Computed values

At the GGA-PBEsol level, LiBaAs (space group P6$_{3}$/mmc) (remark: doubtful) shows a total (electronic + ionic) dielectric constant of 30.4.
According to HSE, MgCd2S2Te (space group P3m1) (+1.5% biaxial strain in the (0001) plane) has a calculated E$_{g}$ of 1.10 eV.
According to r2SCAN + SOC, electrons in the conduction band of YPSe$_{4}$ (space group P-1) has a Seebeck coefficient at 600 K and a carrier concentration of 1e+18 cm⁻³ of -622 μV/K, a Seebeck coefficient at 600 K and a carrier concentration of 1e+19 cm⁻³ of -424 μV/K, a Seebeck coefficient at 600 K and a carrier concentration of 1e+20 cm⁻³ of -231 μV/K and a Seebeck coefficient at 600 K and a carrier concentration of 1e+21 cm⁻³ of -77 μV/K.
At the r2SCAN+rVV10 level, KZr$_{2}$Se$_{6}$ (space group Immm) shows a n(K 3p) per atom summed over filled states of 6.0, a DOS-weighted average of E − E$_{F}$ over occupied K 3p states of -14.63 eV, a n(Zr 4d) per atom summed over filled states of 2.7, a n(Se 4p) per atom summed over filled states of 4.5 and a DOS-weighted average of E − E$_{F}$ over occupied Se 4p states of -3.32 eV.
According to r²SCAN, the (11-20) Zr$_{6}$CoAl$_{2}$ surface (space group P-62m) (terminated by 2 Zr over CoAl$_{2}$) has a workfunction of 3.47 eV.
At the PBEsol+DMFT at 600 K with a fixed double counting, paramagnetic level, Ti$_{4}$C$_{3}$N (space group R-3m) shows a DMFT gap in the paramagnetic phase of 0.0 eV, a DMFT mass enhancement of 1.09, a γ per formula unit (DMFT) of 3.7 mJ/(mol K²), a DMFT instantaneous local magnetic moment of 1.499 μ_B and a long-time μ$_{loc}$ (DMFT) of 0.00 μ_B.
At the r2SCAN+rVV10 level, Cs2NaErCl6 (space group Fm-3m) shows a stiffness matrix element C$_{11}$ of 51.9 GPa, a stiffness matrix element C$_{12}$ of 11.8 GPa and a stiffness matrix element C$_{44}$ of 11.9 GPa.
According to r²SCAN, BiRe2O6 (space group C2/c) has a stiffness matrix element C$_{11}$ of 293 GPa, a stiffness matrix element C$_{12}$ of 91.1 GPa, a stiffness matrix element C$_{13}$ of 57.5 GPa, a stiffness matrix element C$_{22}$ of 261 GPa, a stiffness matrix element C$_{23}$ of 179 GPa and a stiffness matrix element C$_{33}$ of 326 GPa.
At the r2SCAN+rVV10 level, C$_{5}$H$_{11}$F$_{3}$N$_{2}$ (space group P-1) shows a n(C 2p) per atom summed over filled states of 2.9, a carbon 2p band centre (filled states only, valence band top at zero) of -4.72 eV, a n(H 1s) per atom summed over filled states of 0.6, a hydrogen 1s band centre (filled states only, valence band top at zero) of -5.66 eV, a n(N 2p) per atom summed over filled states of 3.1 and a nitrogen 2p band centre (filled states only, valence band top at zero) of -5.72 eV.
According to HSE06 + SOC, BaLaAgTe$_{2}$Se (space group Cmcm) has a Seebeck tensor component S$_{aa}$ at 900 K without doping of -123 μV/K, an undoped b-axis Seebeck coefficient at 900 K of 124 μV/K and an intrinsic S$_{cc}$(900 K) of -424 μV/K.
At the r²SCAN level, Mg$_{3}$TiPt$_{2}$ (space group Fd-3m) shows an average Bader volume of Mg of 7.4 Å^3, an average Bader volume of Ti of 9.9 Å^3 and an average Bader volume of Pt of 37.4 Å^3.
At the HSE06+D3(BJ) level, In$_{2}$AsPSe$_{8}$ (space group P1) shows a calculated lowest direct bandgap of 1.504 eV.